formula	symmetry	functional	result
HgCdTe2	P4/mmm	GGA-PBE	unit cell volume 115.4 Å³; number of formula units Z 1
AlAuNiZr	P-3m1	r²SCAN+rVV10	unit cell volume (Z = 2) 130.9 Å³
La6InGa2	Immm	r²SCAN	unit cell volume (Z = 4) 1179 Å³
Cs2Pb2CO3TeF2	P-6m2	r²SCAN	unit cell volume (11 atoms) 258.1 Å³
C18H15NO5	Cc	r²SCAN+rVV10	unit cell volume 1505 Å³; number of formula units Z 4; volume per atom 9.650 Å³
TiCaN2	I41/amd	GGA-PBEsol	unit cell volume 183.3 Å³; number of atoms in the cell 16
Ag3Zr4	I4/mmm	r²SCAN	unit cell volume (14 atoms) 288.5 Å³; volume per atom 20.61 Å³
Cs2NiCl5	I4mm	r²SCAN	unit cell volume (Z = 2) 531.3 Å³; volume per atom 33.21 Å³